Calculated properties

[PET-OMat-S (machine-learned potential)] LaSi2 (P4_132): volume of the conventional unit cell (Z = 4) = 266.1 Å³, volume per atom = 22.17 Å³
[SOGGA] LaAg4In (Cmmm): volume of the conventional unit cell = 250.5 Å³, number of formula units Z = 2, volume per atom = 20.88 Å³
[DFT (LDA)] ZrTi2O (Cmmm): volume of the conventional unit cell = 112.2 Å³, number of formula units Z = 2
[DFT (r2SCAN)] Sr2Zn3Al (P-6m2): volume of the conventional unit cell = 153.2 Å³, number of formula units Z = 1
[DFT (PBEsol)] Ta2Pb (I4/mmm): volume of the conventional unit cell (6 atoms) = 116.7 Å³
[DFT (LDA)] MgZnO2 (P-1): volume of the conventional unit cell = 147.6 Å³, number of atoms in the cell = 16, volume per atom = 9.227 Å³
[DFT (PBEsol)] RhGe (Pnma): volume of the conventional unit cell = 118.6 Å³, number of atoms in the cell = 8
[DFT (PBEsol)] Y2AlGaN4 (C2/m): volume of the conventional unit cell = 184.7 Å³, number of formula units Z = 2